At the r2SCAN meta-GGA level, HfNb2AlC2 (space group P63/mmc) shows a mean Bader basin volume (Hf) of 10.9 Å³, a mean Bader basin volume (Nb) of 14.9 Å³, a mean Bader basin volume (Al) of 18.3 Å³ and a mean Bader basin volume (C) of 12.1 Å³.

According to TASK, perovskite lanthanum indium oxide (single point on the r2SCAN geometry) has a calculated band gap of 4.47 eV.